When PbZnS2 [P-6m2, No. 187] is calculated with r2SCAN+rVV10, the unit cell volume is 221.5 Å³, the number of atoms in the cell is 8 and the volume per atom is 27.69 Å³.
When PdAuIn3 [P2/m, No. 10] is calculated with r2SCAN, the conventional cell volume is 211.8 Å³, the number of formula units Z is 2 and the volume per atom is 21.18 Å³.